DFT results

At the r2SCAN level, the (10-12) trigonal GeO6SrTe surface in P312 (remark: may be polar) shows an E_surf of 1.07 J/m². At the r2SCAN level, the (001) monoclinic GeO2 surface in C2/m (10.5 Å film) shows an E_surf of 0.71 J/m². At the r2SCAN level, the (0001) trigonal AgBa6Pt surface in P-31c shows an E_surf of 0.37 J/m². According to r2SCAN+rVV10, the (0001) rhombohedral As2K2Na2Zn surface in R-3m has an E_surf of 0.29 J/m². According to r2SCAN+rVV10, the (311) surface of Tm5S7 in C2/m has an E_surf of 0.76 J/m². According to PBEsol, the (111) monoclinic CaCrNbO6Sr surface in Pc has an E_surf of 1.38 J/m². According to r2SCAN+U+rVV10, the (11-21) surface of Sr3Fe3SbSi2O14 in P321 (remark: may be polar) has an E_surf of 1.30 J/m². At the r2SCAN level, the (115) orthorhombic La3Ni3Si7 surface in Amm2 (no spin) shows an E_surf of 1.23 J/m². According to r2SCAN, the (40-1) surface of Ba8Sb4O17 in Cm has an E_surf of 0.63 J/m². At the r2SCAN+U level, the (011) orthorhombic O5SiV2 surface in Fddd (terminated by a half-occupied layer of V over O) shows an E_surf of 1.58 J/m². According to r2SCAN, the (011) monoclinic Ga2OY4 surface in P21/m has an E_surf of 1.10 J/m². At the PBEsol level, the (102) surface of Zr2BeSi2As2 in P-4m2 shows an E_surf of 1.60 J/m².